Task: estimate the r2SCAN result for antiperovskite Y3TlC (space group Pm-3m).
Answer: electrons per atom (filled shells, Y 4d) 1.9, electrons per atom (filled shells, Tl 6s) 1.3, band centre from the Fermi level (filled shells, Tl 6s) -6.53 eV, electrons per atom (filled shells, Tl 6p) 2.7, band centre from the Fermi level (filled shells, Tl 6p) -1.22 eV and electrons per atom (filled shells, C 2p) 3.4

Task: estimate the r2SCAN+rVV10 result for K2SnTe2S (space group No. 12).
Answer: band centre from the valence band top (filled shells, Te 5s) -10.36 eV, electrons per atom (filled shells, Te 5p) 4.6, band centre from the valence band top (filled shells, Te 5p) -1.68 eV, electrons per atom (filled shells, S 3p) 5.0 and band centre from the valence band top (filled shells, S 3p) -1.86 eV